DFT results

compound, space group, theory, result
YLiS2, I-42d, PBEsol, unit cell volume (Z = 4) 396.3 Å³
Cs4NaGdO4, I222, r2SCAN, volume of the conventional unit cell 495.0 Å³; number of atoms in the cell 20
W6CdSnSe6, P-6, PET-OMat-S (machine-learned potential), cell volume (14 atoms) 304.4 Å³
CuLiRb2SeS, Pmm2, rev-vdW-DF2, unit cell volume 142.1 Å³; number of atoms in the cell 6
Ga4InN2As3, R3m, PBEsol, "unit cell volume (hexagonal axes, 30 atoms) 565.1 Å³; volume per atom 18.84 Å³"
CdSiSeTe2, R3m, rev-vdW-DF2, "volume of the unit cell (hexagonal axes, Z = 3) 393.1 Å³"
IrK2Cl4F2, I4/mmm, r2SCAN, conventional cell volume 421.0 Å³; number of formula units Z 2
IrLaAs, I41md, r2SCAN, unit cell volume (12 atoms) 266.0 Å³; volume per atom 22.16 Å³